Simulation summary

[PBEsol] NbO4Y [C2/m]: conventional cell volume (Z = 4) = 362.2 Å³
[PBEsol] Ge2HfSi2Ti [C2]: conventional cell volume = 188.1 Å³, number of atoms in the cell = 12
[MACE-MPA-0 (machine-learned potential)] PPbTeY [P4/mmm]: conventional cell volume = 115.7 Å³, number of formula units Z = 1
[r2SCAN] CuS [F-43m]: conventional cell volume = 137.8 Å³, number of formula units Z = 4, volume per atom = 17.23 Å³
[vdW-DF2] AlAuBrI3 [P1] (remark: doubtful: this method may have relaxed the cell to another structure than the given one): conventional cell volume = 257.7 Å³, number of formula units Z = 1
[r2SCAN] Sr3PbI8 [P-1]: conventional cell volume (24 atoms) = 1015 Å³
[PBEsol] N4Sn3Ta9 [P6_3/mcm]: conventional cell volume (64 atoms) = 1005 Å³
[PBEsol] GeMg2 [P-62m]: conventional cell volume (9 atoms) = 178.5 Å³, volume per atom = 19.84 Å³
[MACE-MPA-0+D3(BJ) (machine-learned potential)] O3ScY [R-3]: conventional cell volume (hexagonal axes, Z = 6) = 392.8 Å³, volume per atom = 13.09 Å³
[PBEsol] Cl2LiRb [Cmcm]: conventional cell volume = 417.6 Å³, number of atoms in the cell = 16
[PBEsol] SnV4W4 [Imm2]: conventional cell volume (Z = 2) = 270.5 Å³
[revTPSS] BiO8Se2V [P2_1/c]: conventional cell volume = 1341 Å³, number of atoms in the cell = 96
[r2SCAN+U] SrBiVO5 [P-1]: conventional cell volume = 253.9 Å³, number of formula units Z = 2
[PET-OMat-S (machine-learned potential)] B2BaBe2F2MgO6 [P-3]: conventional cell volume (14 atoms) = 147.5 Å³
[MACE-MPA-0 (machine-learned potential)] AlInN2 [Cm]: conventional cell volume = 209.0 Å³, number of atoms in the cell = 16
[MS-B86bl] Ti2N [P-3m1]: conventional cell volume = 37.42 Å³, number of formula units Z = 1
[r2SCAN] Co2GaGe2 [P-3m1]: conventional cell volume (Z = 1) = 67.10 Å³
[PET-OMAD-S (machine-learned potential)] MoSiTi [Fmmm]: conventional cell volume = 348.4 Å³, number of formula units Z = 8
[PET-OMat-S+D3(BJ) (machine-learned potential)] hawleyite (CdS): conventional cell volume = 201.5 Å³, number of formula units Z = 4
[PET-OMat-S (machine-learned potential)] BiFeV [F-43m]: conventional cell volume (12 atoms) = 209.3 Å³
[PBEsol] Cd2MgTe3 [P3m1]: conventional cell volume = 203.3 Å³, number of formula units Z = 1, volume per atom = 33.89 Å³
[PBEsol] Cd3S2Se2Zn [Pm]: conventional cell volume (8 atoms) = 199.0 Å³
[r2SCAN] NSi [P-3m1]: conventional cell volume = 50.40 Å³, number of atoms in the cell = 4
[r2SCAN] NaLiMg3W5N10 [Pm]: conventional cell volume (Z = 2) = 399.6 Å³
[RPBE] InGaN2 [P-4m2]: conventional cell volume = 57.47 Å³, number of formula units Z = 1
[PBEsol] CIn [Fm-3m]: conventional cell volume = 107.7 Å³, number of formula units Z = 4, volume per atom = 13.47 Å³
[PBEsol] Heusler HfInPd2: conventional cell volume = 274.5 Å³, number of atoms in the cell = 16
[r2SCAN] Al5Gd3Pd [P-62m]: conventional cell volume = 189.4 Å³, number of atoms in the cell = 9
[PBE] Fe2Hf3IrSb3 [Imm2]: conventional cell volume = 358.0 Å³, number of formula units Z = 2
[r2SCAN+D4] SiAs4Se4 [P-3m1]: conventional cell volume (9 atoms) = 202.3 Å³
[MACE-MPA-0 (machine-learned potential)] CaTaNi6 [P4/mmm]: conventional cell volume = 106.3 Å³, number of formula units Z = 1, volume per atom = 13.29 Å³
[r2SCAN] Ag2Cu2La3 [C2/m]: conventional cell volume (14 atoms) = 355.9 Å³